## PdSeO3 (C2/m), electrons
HSE06 with spin–orbit coupling results
thermopower S with 1e+18 carriers/cm³ at 600 K: -636 uV/K
thermopower S with 1e+19 carriers/cm³ at 600 K: -438 uV/K
thermopower S with 1e+20 carriers/cm³ at 600 K: -243 uV/K
thermopower S with 1e+21 carriers/cm³ at 600 K: -72 uV/K

## Sr2In2O5 (C2/m, no. 12), mobile holes (h⁺)
HSE06 with spin–orbit coupling results
thermopower S with 1e+18 carriers/cm³ at 600 K: 737 uV/K
thermopower S with 1e+19 carriers/cm³ at 600 K: 538 uV/K
thermopower S with 1e+20 carriers/cm³ at 600 K: 341 uV/K
thermopower S with 1e+21 carriers/cm³ at 600 K: 157 uV/K

## SiO2 (Cmc21), electrons
r2SCAN with spin–orbit coupling results
thermopower S with 1e+18 carriers/cm³ at 600 K: -517 uV/K
thermopower S with 1e+19 carriers/cm³ at 600 K: -321 uV/K
thermopower S with 1e+20 carriers/cm³ at 600 K: -140 uV/K

## Cs2NaErF6 double perovskite, mobile holes (h⁺)
HSE06 results
remark: The holes are so heavy that they may hop rather than move in bands, which the calculation assumes
thermopower S with 1e+18 carriers/cm³ at 600 K: 946 uV/K
thermopower S with 1e+19 carriers/cm³ at 600 K: 747 uV/K
thermopower S with 1e+20 carriers/cm³ at 600 K: 549 uV/K
thermopower S with 1e+21 carriers/cm³ at 600 K: 350 uV/K

## CaBi2PdO6 (R3, no. 146), mobile holes (h⁺)
HSE06 with spin–orbit coupling results
thermopower S with 1e+18 carriers/cm³ at 600 K: 727 uV/K
thermopower S with 1e+19 carriers/cm³ at 600 K: 529 uV/K
thermopower S with 1e+20 carriers/cm³ at 600 K: 334 uV/K
thermopower S with 1e+21 carriers/cm³ at 600 K: 158 uV/K

## Ag2PdO2 (Immm, no. 71), free carriers (electrons)
HSE06 with spin–orbit coupling results
thermopower S with 1e+18 carriers/cm³ at 600 K: -512 uV/K
thermopower S with 1e+19 carriers/cm³ at 600 K: -316 uV/K
thermopower S with 1e+20 carriers/cm³ at 600 K: -141 uV/K
thermopower S with 1e+21 carriers/cm³ at 600 K: -65 uV/K

## BaLaMgSbO6 (F-43m, no. 216), mobile holes (h⁺)
r2SCAN with spin–orbit coupling results
thermopower S with 1e+18 carriers/cm³ at 600 K: 806 uV/K
thermopower S with 1e+19 carriers/cm³ at 600 K: 608 uV/K
thermopower S with 1e+20 carriers/cm³ at 600 K: 410 uV/K
thermopower S with 1e+21 carriers/cm³ at 600 K: 214 uV/K

## Ruddlesden-Popper Ba2PbO4, mobile holes (h⁺)
r2SCAN with spin–orbit coupling results
thermopower S with 1e+18 carriers/cm³ at 600 K: 814 uV/K
thermopower S with 1e+19 carriers/cm³ at 600 K: 615 uV/K
thermopower S with 1e+20 carriers/cm³ at 600 K: 417 uV/K
thermopower S with 1e+21 carriers/cm³ at 600 K: 219 uV/K

## 1T-PtS2 (P-3m1, no. 164), free carriers (electrons)
r2SCAN with spin–orbit coupling results
remark: The undoped crystal's own electrons and holes change the coefficient by 10 μV/K or more up to 10¹⁹ per cm³ at 900 K, and the second set's often at heavier doping and lower temperature too. Those values hang on the gap, and on giving electrons and holes the same relaxation time. r2SCAN usually makes a gap too narrow. HSE06 gives these bands a gap of 1.29 eV
thermopower S with 1e+18 carriers/cm³ at 600 K: -698 uV/K
thermopower S with 1e+19 carriers/cm³ at 600 K: -507 uV/K
thermopower S with 1e+20 carriers/cm³ at 600 K: -318 uV/K
thermopower S with 1e+21 carriers/cm³ at 600 K: -162 uV/K

## Mg2HgS3 (Fdd2), holes
r2SCAN with spin–orbit coupling results
thermopower S with 1e+18 carriers/cm³ at 600 K: 716 uV/K
thermopower S with 1e+19 carriers/cm³ at 600 K: 518 uV/K
thermopower S with 1e+20 carriers/cm³ at 600 K: 322 uV/K
thermopower S with 1e+21 carriers/cm³ at 600 K: 142 uV/K

## CaTi(SO4)3 (R3c, no. 161), free carriers (electrons)
r2SCAN with spin–orbit coupling results
remark: The electrons are so heavy that they may hop rather than move in bands, which the calculation assumes
thermopower S with 1e+18 carriers/cm³ at 600 K: -791 uV/K
thermopower S with 1e+19 carriers/cm³ at 600 K: -592 uV/K
thermopower S with 1e+20 carriers/cm³ at 600 K: -394 uV/K
thermopower S with 1e+21 carriers/cm³ at 600 K: -193 uV/K

## SrCaGaGeN (P21/m), electrons
r2SCAN with spin–orbit coupling results
remark: The undoped crystal's own electrons and holes change the coefficient by 10 μV/K or more up to 10¹⁸ per cm³ at 300 K, up to 10²⁰ at 600 K and up to 10²⁰ at 900 K, and the second set's often at heavier doping and lower temperature too. Those values, of which some even have their sign reversed, hang on the gap, and on giving electrons and holes the same relaxation time. r2SCAN usually makes a gap too narrow. HSE06 gives these bands a gap of 0.49 eV
thermopower S with 1e+18 carriers/cm³ at 600 K: 108 uV/K
thermopower S with 1e+19 carriers/cm³ at 600 K: -6 uV/K
thermopower S with 1e+20 carriers/cm³ at 600 K: -226 uV/K
thermopower S with 1e+21 carriers/cm³ at 600 K: -82 uV/K